Calculated properties

LaGaSi2 (P-3m1) was studied in r²SCAN, where its ε2 at 0.5 eV excluding the intraband (Drude) term equals 64, its ε2 at 0.75 eV excluding the intraband (Drude) term equals 30, its ε2 at 1 eV excluding the intraband (Drude) term equals 22, its ε2 at 1.25 eV excluding the intraband (Drude) term equals 24, its ε2 at 1.5 eV excluding the intraband (Drude) term equals 25 and its ε2 at 2 eV excluding the intraband (Drude) term equals 16.
CaZr2Pd3 (P4/mmm) was studied in r²SCAN, where its ε2 at 0.5 eV excluding the intraband (Drude) term equals 46, its ε2 at 0.75 eV excluding the intraband (Drude) term equals 38, its ε2 at 1 eV excluding the intraband (Drude) term equals 24, its ε2 at 1.25 eV excluding the intraband (Drude) term equals 17, its ε2 at 1.5 eV excluding the intraband (Drude) term equals 13 and its ε2 at 2 eV excluding the intraband (Drude) term equals 12.
SrCaIrSi (R3m) was studied in r2SCAN+rVV10, where its ε2 at 0.5 eV excluding the intraband (Drude) term equals 49, its ε2 at 0.75 eV excluding the intraband (Drude) term equals 22, its ε2 at 1 eV excluding the intraband (Drude) term equals 9.9, its ε2 at 1.25 eV excluding the intraband (Drude) term equals 7.0, its ε2 at 1.5 eV excluding the intraband (Drude) term equals 6.8 and its ε2 at 2 eV excluding the intraband (Drude) term equals 8.6.
SrZnGa2Sn (Imm2) was studied in r²SCAN, where its ε2 at 3 eV excluding the intraband (Drude) term equals 21 and its ε2 at 5 eV excluding the intraband (Drude) term equals 4.8.
CaNbAl11 (C2/m) was studied in r²SCAN, where its ε2 at 3 eV excluding the intraband (Drude) term equals 20 and its ε2 at 5 eV excluding the intraband (Drude) term equals 6.0.
Cu2SF (R-3m) was studied in r²SCAN, where its ε2 at 0.5 eV excluding the intraband (Drude) term equals 19, its ε2 at 0.75 eV excluding the intraband (Drude) term equals 14, its ε2 at 1 eV excluding the intraband (Drude) term equals 3.0, its ε2 at 1.25 eV excluding the intraband (Drude) term equals 0.87, its ε2 at 1.5 eV excluding the intraband (Drude) term equals 1.6 and its ε2 at 2 eV excluding the intraband (Drude) term equals 1.3.
Nb5W4Al (P4/mmm) was studied in r²SCAN, where its ε2 at 0.5 eV excluding the intraband (Drude) term equals 103, its ε2 at 0.75 eV excluding the intraband (Drude) term equals 78, its ε2 at 1 eV excluding the intraband (Drude) term equals 62, its ε2 at 1.25 eV excluding the intraband (Drude) term equals 41, its ε2 at 1.5 eV excluding the intraband (Drude) term equals 36 and its ε2 at 2 eV excluding the intraband (Drude) term equals 28.
Within r²SCAN, La2PdAu (Pmc21) is found to have an ε2 at 3 eV excluding the intraband (Drude) term of 8.9 and an ε2 at 5 eV excluding the intraband (Drude) term of 6.3.